Simulation summary

Within r²SCAN+SOC, TiIrZnCu (F-43m) is found to have an E_form of -0.32 eV per atom. A vacancy on the Ag sublattice (V_Ag) in ordered AgIn₀.₅Al₀.₅Se₂ (I4̄) (Wyckoff position 2c at (0, 0.5, 0.25)) was studied in r²SCAN+rVV10 with HSE06 band edges, where its acceptor level (1−/0) above Ev equals 0.09 eV and its acceptor level (1−/0) below Ec equals 1.52 eV. Within r2SCAN, indium niobate (Pnc2) is found to have a bulk/shear modulus ratio of 2.55, a longitudinal wave speed cL of 6.38 km/s, a speed of sound (transverse waves) of 3.24 km/s, a mean sound velocity vm of 3.63 km/s, a Debye temperature θD of 470 K and a minimum lattice thermal conductivity κ_min of 1.4 W/m-K. LaZn₃P₃ (Pnma) was studied in r²SCAN shifted to the HSE06 gap, where its calculated optical absorption onset relative to Eg equals 0.50 eV, its direct optical absorption onset E_onset at 10 μm⁻¹ equals 1.91 eV, its α_dir(589 nm) equals 11 per μm and its η_max of an ideal 0.5 μm thick solar cell (direct transitions only) equals 12.6 %. La₃Rh₄Ga₂ (C2/m) was studied in r2SCAN, where its electronic DOS in a window of about ±0.2 eV centered on the Fermi energy equals 0.585 states/eV per atom. Within SCAN, ordered Al₁.₅Ga₀.₅YN₃ (P6̄m2) is found to have a directional harmonic mean hole mass ⟨1/mh*⟩⁻¹ of 1.408 m_0. CrFe2ScN (P4/mmm) was studied in GAM, where its atomic volume equals 12.6 Å3/atom. Within HSE06, a Li-on-Ca substitution (Li_Ca) in CaHfTi₂O₇ (P1̄) (2i site at (0.0, 0.25, 0.01)) is found to have a double donor level (1+/2+) above Ev of 1.08 eV, a double donor level (1+/2+) below Ec of 3.55 eV, a transition level (1−/1+) above Ev of 1.29 eV and a transition level (1−/1+) below Ec of 3.34 eV. La₄N₂S₃ (C2/c) was studied in r2SCAN, where its La–N nearest-neighbor distance equals 2.35 Å and its La–S nearest-neighbor distance equals 2.96 Å. Within HSE06, Ba₃CaU₂O₉ (P3̄m1) is found to have a calculated bandgap of 3.83 eV. Within PBEsol+DMFT at 600 K with a fixed double counting, TmMnSi (Pnma) (remark: 4f levels left out; 4f moments left out) is found to have a magnetic-ion PDOS normalized to the total DOS at the poorer DMFT gap edge (0 when the gap is absent or determined by a wide band) of 0.00 % and an average long-lived magnetic moment of the Mn atoms from DMFT of 3.04 μ_B. Ti₂TaAlC₂ (P3m1) was studied in HSE03, where its electronic DOS in a window of about ±0.4 eV centered on the Fermi energy equals 0.276 states/eV per atom.